DFT results

At the r2SCAN+rVV10 level, Ba(OH)Cl·2H2O (P4/nmm) shows an E above hull of 0.0 meV per atom, an atomisation energy per atom of 4.00 eV atom⁻¹ and a crystallographic density Dx of 3.30 g/cm³. At the r2SCAN+U level, LaTiP2O8 (C2) shows an E above hull of 25 meV per atom and a crystallographic density Dx of 4.04 g/cm³. According to r2SCAN+U, K3Ca2NpO6 (C2/m) has an E above hull of 0.0 meV per atom and a crystallographic density Dx of 4.58 g/cm³. At the r2SCAN+rVV10 level, MgCsAsCl6 (P312) shows an E above hull of 75 meV per atom, an atomisation energy per atom of 3.14 eV atom⁻¹ and a crystallographic density Dx of 2.63 g/cm³. At the r²SCAN level, LiBiMgF6 (P-31c) shows an E above hull of 24 meV per atom, an atomisation energy per atom of 4.33 eV atom⁻¹, a crystallographic density Dx of 5.19 g/cm³ and a formation energy with SOC of -3.052 eV atom⁻¹. According to r²SCAN, RbCs3Te2O8 (P-3m1) has an E above hull of 0.0 meV per atom, an atomisation energy per atom of 3.68 eV atom⁻¹, a crystallographic density Dx of 4.44 g/cm³ and a formation energy with SOC of -1.522 eV atom⁻¹. According to r2SCAN+rVV10, C14H12N2O2 (P2_1/c) has an E above hull of 241 meV per atom, an atomisation energy per atom of 5.14 eV atom⁻¹ and a crystallographic density Dx of 1.46 g/cm³. At the r²SCAN level, Na2GeP2 (Ibam) shows an E above hull of 33 meV per atom, an atomisation energy per atom of 2.95 eV atom⁻¹ and a crystallographic density Dx of 2.60 g/cm³. At the r2SCAN+rVV10 level, Zr6Cs4BBr17 (P-42_1m) shows an E above hull of 0.0 meV per atom, an atomisation energy per atom of 4.29 eV atom⁻¹ and a crystallographic density Dx of 4.49 g/cm³. At the r2SCAN+U level, NpPbAg2Br8 (P-1) shows an E above hull of 18 meV per atom and a crystallographic density Dx of 5.32 g/cm³. At the r²SCAN level, Li2K2GeO4 (P-1) shows an E above hull of 2 meV per atom, an atomisation energy per atom of 4.24 eV atom⁻¹ and a crystallographic density Dx of 3.05 g/cm³. According to r²SCAN, HfCa3Na2O6 (C2/m) has an E above hull of 31 meV per atom, an atomisation energy per atom of 5.65 eV atom⁻¹, a crystallographic density Dx of 4.74 g/cm³ and a formation energy with SOC of -3.001 eV atom⁻¹. At the r2SCAN+rVV10 level, CdPb4Te5 (I4/mmm) shows an E above hull of 39 meV per atom, an atomisation energy per atom of 3.08 eV atom⁻¹, a crystallographic density Dx of 7.96 g/cm³ and a formation energy with SOC of -0.386 eV atom⁻¹. Measurements on Fe2TiO5 (C2/c) find a density of 4.81 g/cm³ (monoclinic, V3O5 type, single crystal, directly measured density, not X-ray). According to r2SCAN+U, ferric titanate (C2/c) has an E above hull of 32 meV per atom and a crystallographic density Dx of 4.74 g/cm³. According to r2SCAN+rVV10, GaRbCs2Br4 (Imma) has an E above hull of 117 meV per atom, an atomisation energy per atom of 3.01 eV atom⁻¹ and a crystallographic density Dx of 3.79 g/cm³. At the r2SCAN+U+rVV10 level, MnF5 (Pnma) shows an E above hull of 74 meV per atom and a crystallographic density Dx of 3.21 g/cm³. According to r2SCAN+U+rVV10, Ti2IBr2Cl (Pmn21) has an E above hull of 16 meV per atom, a crystallographic density Dx of 4.01 g/cm³ and a formation energy with SOC of -1.435 eV atom⁻¹. According to r2SCAN+rVV10, Cs2Hg2P2Se6 (C2/m) has an E above hull of 73 meV per atom, an atomisation energy per atom of 2.76 eV atom⁻¹, a crystallographic density Dx of 5.26 g/cm³ and a formation energy with SOC of -0.565 eV atom⁻¹. According to r2SCAN+U, Li4Ni3FeP4O16 (Pm) has an E above hull of 2 meV per atom and a crystallographic density Dx of 3.81 g/cm³. According to r²SCAN, ErSbO4 (P21/c) (remark: 4f levels left out) has an E above hull of 0.0 meV per atom, a crystallographic density Dx of 7.99 g/cm³ and a formation energy with SOC of -2.652 eV atom⁻¹. At the r²SCAN level, ZrAg2TeO6 (R-3) shows an E above hull of 2 meV per atom, an atomisation energy per atom of 4.67 eV atom⁻¹, a crystallographic density Dx of 7.16 g/cm³ and a formation energy with SOC of -1.587 eV atom⁻¹. At the r2SCAN+rVV10 level, CdAg2GeTe4 (I-42m) shows an E above hull of 12 meV per atom, an atomisation energy per atom of 2.88 eV atom⁻¹, a crystallographic density Dx of 5.98 g/cm³ and a formation energy with SOC of -0.160 eV atom⁻¹. At the r²SCAN level, V2CoRhGe2 (Pm) shows an E above hull of 38 meV per atom, an atomisation energy per atom of 4.96 eV atom⁻¹ and a crystallographic density Dx of 7.66 g/cm³. According to r²SCAN, GaInMg3O6 (R3m) has an E above hull of 52 meV per atom, an atomisation energy per atom of 4.97 eV atom⁻¹ and a crystallographic density Dx of 4.55 g/cm³. At the r²SCAN level, SnEuF7 (P2_1/c) shows an E above hull of 0.0 meV per atom, an atomisation energy per atom of 4.59 eV atom⁻¹, a crystallographic density Dx of 4.91 g/cm³ and a formation energy with SOC of -3.303 eV atom⁻¹. At the r²SCAN level, PtAgF6 (P-1) shows an E above hull of 0.0 meV per atom, an atomisation energy per atom of 3.21 eV atom⁻¹, a crystallographic density Dx of 6.35 g/cm³ and a formation energy with SOC of -1.499 eV atom⁻¹. At the r2SCAN+rVV10 level, SbPoCl (P3m1) shows an E above hull of 0.0 meV per atom, an atomisation energy per atom of 2.70 eV atom⁻¹, a crystallographic density Dx of 6.40 g/cm³ and a formation energy with SOC of -0.475 eV atom⁻¹. According to r2SCAN+rVV10, ZrRb2IBr5 (I4mm) has an E above hull of 8 meV per atom, an atomisation energy per atom of 3.61 eV atom⁻¹, a crystallographic density Dx of 4.18 g/cm³ and a formation energy with SOC of -1.771 eV atom⁻¹. According to r²SCAN, Au2AgF8 (P2_1/c) has an E above hull of 0.0 meV per atom, an atomisation energy per atom of 2.76 eV atom⁻¹, a crystallographic density Dx of 6.84 g/cm³ and a formation energy with SOC of -1.265 eV atom⁻¹. In the lab, KAuO2 (Pmmm) shows a density of 7.06 g/cm³ (X-ray powder diffraction). According to r²SCAN, potassium aurate (Cmcm) has an E above hull of 12 meV per atom, an atomisation energy per atom of 3.39 eV atom⁻¹, a crystallographic density Dx of 5.84 g/cm³ and a formation energy with SOC of -0.930 eV atom⁻¹. Experiment gives SnHgLi2Se4 (Pmn21) a density of 5.219 g/cm³ (single crystal, calculated from X-ray cell). At the r2SCAN+rVV10 level, SnHgLi2Se4 (I-42m) shows an E above hull of 0.0 meV per atom, an atomisation energy per atom of 3.07 eV atom⁻¹, a crystallographic density Dx of 5.24 g/cm³ and a formation energy with SOC of -0.788 eV atom⁻¹. At the r²SCAN level, CrTm2S4 (Pca2_1) (remark: 4f levels left out) shows an E above hull of 25 meV per atom, a crystallographic density Dx of 6.00 g/cm³ and a net magnetic moment excluding 4f moments of 0.00 μB per formula unit.